Calculated properties

We ran DFT (r2SCAN) on scheelite GdVO4 and found that its oxygen 2p occupation number per atom is 4.8 and its VBM-referenced center of mass of the occupied O 2p partial DOS is -2.19 eV.

We ran DFT (r2SCAN) on K2HI2O6Cl [#29] and found that its chlorine 3p occupation number per atom is 5.7, its VBM-referenced center of mass of the occupied Cl 3p partial DOS is -0.97 eV, its oxygen 2p occupation number per atom is 5.0 and its VBM-referenced center of mass of the occupied O 2p partial DOS is -2.36 eV.